Simulation summary

formula & symmetry & method & result \\
\hline
PtSn$_3$S$_8$ & C2/m, No. 12 & r2SCAN+rVV10 & unit cell volume (24 atoms) 528.9 Å³; volume per atom 22.04 Å³ \\
MnCoAs6P2 & P-31c & PBE & cell volume 331.8 Å³; number of atoms in the cell 20 \\
Ga$_5$Ni$_3$Dy$_2$ & Ibam, No. 72 & r2SCAN & volume of the unit cell 648.8 Å³; number of formula units Z 4 \\
Ta$_2$In$_2$Ba$_2$O$_9$ & P$\bar{3}$m1, No. 164 & r2SCAN & volume of the conventional unit cell 209.8 Å³; number of formula units Z 1 \\
Al$_5$Ag$_3$ & Amm2, No. 38 & r2SCAN+SOC & volume of the conventional unit cell (Z = 2) 262.5 Å³ \\
La2RuScO6 & P4/mmm & PET-OMat-S (machine-learned potential) & unit cell volume 130.1 Å³; number of atoms in the cell 10; volume per atom 13.01 Å³ \\
Ti$_2$CuP$_3$ & P$\bar{4}$m2, No. 115 & PET-OMAD-S (machine-learned potential) & volume of the unit cell (Z = 1) 83.64 Å³ \\
PbLi$_2$GeS$_4$ & I$\bar{4}$2m, No. 121 & r2SCAN & volume of the unit cell 334.9 Å³; number of formula units Z 2 \\
BeGeAs$_2$ & R3m, No. 160 & RPBE & cell volume V (hexagonal axes, Z = 3) 256.2 Å³; volume per atom 21.35 Å³ \\
fluorite-type Al2Cu & Fm-3m & PBEsol & volume of the unit cell (Z = 4) 188.1 Å³; volume per atom 15.67 Å³ \\
Al$_3$YIn$_2$N$_6$ & Cm, No. 8 & SevenNet-0 (machine-learned potential) & unit-cell volume (24 atoms) 324.9 Å³ \\
SnSi3O8 & P3 & rigid-ion Morse (force field) & cell volume V (12 atoms) 221.9 Å³ \\